IrTiSe4 [C2/m] was studied in r²SCAN+rVV10, where its energy above hull equals 85 meV/atom, its cohesive energy equals 4.66 eV/atom, its states at Fermi level equals 0.47 per eV per atom, its unenhanced Sommerfeld coefficient equals 6.60 mJ/(mol K²), its density equals 7.25 g/cm³ and its formation energy with spin-orbit coupling equals -0.777 eV/atom.